Simulation summary

We ran GGA-PBE on Ruddlesden–Popper Ta2SrK2O7 and found that its total magnetic moment per atom is 0.00 μB/atom. We ran optB86b-vdW on zinc hexathiohypodiphosphate [C2/m, no. 12] and found that its total magnetic moment per atom is 0.00 μB/atom. When ZrYKS4 [Pmma, no. 51] is calculated with r2SCAN+rVV10, the total magnetic moment per atom is 0.00 μB/atom. When calcium metatantalate [P-31m, no. 162] is calculated with HSE, the total magnetic moment per atom is 0.00 μB/atom. We ran r²SCAN on D019 Rh3Mo [P6_3/mmc, no. 194] and found that its total magnetic moment per atom is 0.00 μB/atom. When Heusler FeRu2Si is calculated with r²SCAN, the total magnetic moment per atom is 1.02 μB/atom. When K4LiMnFe4O10 [I-42d] is calculated with r2SCAN+U, the total magnetic moment per atom is 0.00 μB/atom. When Pt3Rb2O4 [R-3m, no. 166] is calculated with HSE, the total magnetic moment per atom is 0.00 μB/atom. We ran r2SCAN+rVV10 on Rb2PbCuBr6 [C2/c] (remark: the magnetic order is undecided) and found that its total magnetic moment per atom is 0.00 μB/atom. We ran r²SCAN on CaSn2P2 [R-3m] and found that its total magnetic moment per atom is 0.00 μB/atom. We ran r2SCAN+rVV10 on tellurobismuthite (dibismuth tritelluride) and found that its total magnetic moment per atom is 0.00 μB/atom. When ScLa3 [Pm-3m, no. 221] is calculated with r²SCAN, the total magnetic moment per atom is 0.00 μB/atom. When molysite (iron trichloride) [R-3, no. 148] is calculated with r2SCAN+rVV10, the total magnetic moment per atom is 0.00 μB/atom. We ran HSE on Ba4BN3H2 [P-3m1, no. 164] and found that its total magnetic moment per atom is 0.00 μB/atom. When Pt2ScY [Pbcm, no. 57] is calculated with r²SCAN, the total magnetic moment per atom is 0.00 μB/atom. When CrB-type GaLa is calculated with r²SCAN, the total magnetic moment per atom is 0.04 μB/atom. When Cd2Th3C [P4_132, no. 213] is calculated with r²SCAN, the total magnetic moment per atom is 0.00 μB/atom. When GaNaTeSe [Cc, no. 9] is calculated with r2SCAN+rVV10, the total magnetic moment per atom is 0.00 μB/atom. We ran GGA-PBE on Co2RhFe3 [Pmma, no. 51] (uniaxial strain ∥ [001]: +0.8%) and found that its total magnetic moment per atom is 2.19 μB/atom. We ran r²SCAN on AlTcMo2Si5 [I4mm, no. 107] and found that its total magnetic moment per atom is 0.00 μB/atom. When Mo6Sb11Te3 [Imm2] is calculated with GGA-PBE, the total magnetic moment per atom is 0.00 μB/atom. We ran r2SCAN+rVV10 on TlTaO3 [R3m] and found that its total magnetic moment per atom is 0.00 μB/atom. When CoMnLuB2 [I-4m2, no. 119] is calculated with r²SCAN (remark: the magnetic order is undecided), the total magnetic moment per atom is 0.00 μB/atom. When AlNi2Li [Fm-3m, no. 225] is calculated with r²SCAN, the total magnetic moment per atom is 0.08 μB/atom.